Computed values

When Ga2Al2NSb3 (space group R3m, #160) is calculated with HSE, the volume is 25 Å³ per atom.